Compound  Symmetry  Functional  Result
SnPb2S3  I4/mmm, no. 139  LDA  unit cell volume (12 atoms) 288.0 Å³; volume per atom 24.00 Å³
B1 BaTe  -  r²SCAN+rVV10  volume of the conventional unit cell 345.4 Å³; number of atoms in the cell 8; volume per atom 43.18 Å³
HgZnP2O7  C2  r2SCAN  cell volume (22 atoms) 257.2 Å³; volume per atom 11.69 Å³
KNa2VSe4  I-42m, no. 121  r²SCAN+D3(BJ)  cell volume V (Z = 2) 454.5 Å³
YAuCuIn  Imm2  HSE12s  volume of the unit cell (Z = 2) 158.7 Å³
Rb2HfI6  Fm-3m, no. 225  PBE  unit cell volume (Z = 4) 1654 Å³
B32 LiAl  -  r2SCAN  conventional cell volume (Z = 8) 255.2 Å³
Pb6OSe5  C2/m  SevenNet-0 (machine-learned potential)  volume of the conventional unit cell (Z = 2) 687.7 Å³
Sb3Se4  C2/m, no. 12  r²SCAN+rVV10  unit cell volume 386.8 Å³; number of formula units Z 2
HfPtSi  Pnma  PBEsol  cell volume V 189.4 Å³; number of atoms in the cell 12
In2Ga2Al2P3Sb2As  P1  r2SCAN  unit cell volume 302.7 Å³; number of formula units Z 1; volume per atom 25.22 Å³
stannite CuZn2InSe4  -  r2SCAN  unit cell volume 378.1 Å³; number of atoms in the cell 16